{"compound": "L12-ordered CoNi3", "method": "phonons alone in PBEsol, with the spins held in order, at 300 K", "phonon-limited electrical resistivity at 300 K [μΩ-cm]": 1.92, "mean free path of conduction electrons at 300 K limited by lattice vibrations alone [nm]": 68.8}